Simulation summary

## Ni2O3 (R-3c, #167)
DFT-r2SCAN results
total spin moment: 2.0 μB per formula unit

## TaPt2 (Pnma, #62)
DFT-r2SCAN results
net magnetic moment: 0.00 μB per formula unit

## RuPd3P5 (Cc, #9)
r²SCAN+rVV10 results
M_tot: 0.00 μB per formula unit

## Sr2LaBiO6 (P2_1/c, #14)
DFT-PBE results
total magnetic moment per formula unit: 0.00 μB

## Mg2ZnNiO4 (Cmmm, #65)
DFT-HSE06 results
remark: not the ground state
net moment: 2.0 μB/formula unit

## Na4Zn3Ge2P3 (P3m1)
r²SCAN+rVV10 results
net magnetisation per formula unit: 0.00 Bohr magnetons

## EuCu2Sn2 (C2/m, #12)
DFT-HSE06 results
remark: other calculations of this phase find no net moment
total magnetic moment: 7.06 μB per formula unit

## Na2LiBN2 (P42/mnm)
DFT-PBE results
total spin moment: 0.00 μB per formula unit

## Hf7OsO16 (Fm-3m, #225)
DFT-r2SCAN results
net magnetisation per formula unit: 0.00 Bohr magnetons

## Mo6AlSi (Pm-3, #200)
DFT-r2SCAN results
magnetic moment per formula unit: 0.00 μB

## NaPbF3 (P63)
DFT-r2SCAN results
magnetic moment: 0.00 μB/formula unit

## HfTi2Au9 (P-3m1, #164)
DFT-r2SCAN results
remark: another spin order may be lower
total magnetic moment: 4.24 μB per formula unit

## PdOsS3 (Pna2_1, #33)
r²SCAN+rVV10 results
net moment per formula unit: 0.00 μB

## Li6O3(O2)5 (Pm)
DFT-r2SCAN results
remark: the magnetic order is undecided
total magnetic moment per formula unit: 6.00 μB

## 2H-NbTe2
r²SCAN+rVV10 results
remark: the magnetic order is undecided
total magnetic moment: 0.00 μB per formula unit

## Mg10Ni5Sc4O21 (C2/m)
r²SCAN+U results
magnetic moment per formula unit: 0.00 μB